DFT results

Within r2SCAN+rVV10, FrLaMnTe3 in Cmcm, orthorhombic is found to have an E_hull of 9 meV/atom, a density of 5.57 g/cm^3 and a SOC-corrected formation energy of -1.354 eV per atom. Tl3Sr2PaS6 in C2/m was studied in r2SCAN+rVV10, where its B/G equals 1.90, its speed of sound (longitudinal) equals 3.44 km/s, its transverse elastic wave velocity vt equals 1.91 km/s, its average elastic wave velocity vm equals 2.13 km/s, its Debye temperature equals 208 K and its minimum lattice thermal conductivity κ_min equals 0.44 W/m·K. GeP2Se6 in R3, rhombohedral was studied in r2SCAN+rVV10, where its bulk modulus equals 24 GPa. InIr2SbTa2 in I-42d, tetragonal was studied in DFT (r2SCAN), where its principal EFG component Vzz at the Ta site equals 6.76 ×10²¹ V/m², its asymmetry parameter of the electric field gradient at Ta equals 0.96, its Ta NQCC (absolute value) equals 519 MHz, its maximum tantalum nuclear quadrupole resonance (NQR) frequency equals 100 MHz, its principal EFG component Vzz at the In site equals -0.86 ×10²¹ V/m² and its asymmetry parameter of the electric field gradient at In equals 0.00. UCuBi2 in P4/nmm was studied in HISS (remark: not the ground state), where its net spin moment equals 0.57 μB/atom. BaSn in P63/mmc was studied in DFT (r2SCAN), where its density equals 4.871 g/cm^3, its average nearest-neighbour interatomic distance equals 3.359 angstrom, its lattice parameter a equals 5.727 angstrom, its unit cell dimension c equals 6.145 angstrom and its average Sn-site bond length (8 nearest neighbors) equals 3.503 angstrom. Within DFT (r2SCAN), AsBiPd4 in P2_1/m, monoclinic is found to have a per-atom electron population of the occupied Pd(4d) states of 9.3, a normalized first moment of the occupied Pd 4d projected density of states about EF of -2.94 eV, a per-atom electron population of the occupied Bi(6s) states of 1.8, a normalized first moment of the occupied Bi 6s projected density of states about EF of -11.00 eV, a per-atom electron population of the occupied Bi(6p) states of 3.2 and a normalized first moment of the occupied Bi 6p projected density of states about EF of -3.61 eV. Cl4KO2RbRu in I-4m2, tetragonal was studied in AM05 (remark: doubtful: the cell and its end members may not have kept one structure), where its formation energy referenced to the I4/mmm phases of Rb2RuO2Cl4 and K2RuO2Cl4 equals 2.054 meV/atom.